{"compound": "BaAl₂O₇B₂", "space_group": "R32", "system": "gap: HSE06, wavelength: 420, thickness: 500", "method": "r2SCAN", "computed Kane parameter Ep for the transition across the lowest direct bandgap [eV]": 0.41}
{"compound": "NaAsP2O7", "space_group": "P1", "system": "gap: HSE06, wavelength: 589, thickness: 500", "method": "r2SCAN", "computed Kane parameter Ep for the transition across the lowest direct bandgap [eV]": 1.51}